Computed values

formula	symmetry	theory	net spin moment [μB/atom]
Zn3WO6	R-3	HSE06	0.00